Formula	Symmetry	Functional	Distance to the convex hull [meV atom⁻¹]	Cohesive energy [eV atom⁻¹]	D(EF) [per eV per atom]	Band-structure Sommerfeld coefficient γ_band [mJ/(mol K²)]	Density ρ [g cm⁻³]
CaRhGe	P21/c	DFT (r2SCAN)	36	4.60	0.32	2.28	5.99
ZrNiIn	Pmma	DFT (r2SCAN)	0.0	4.74	0.37	2.61	8.22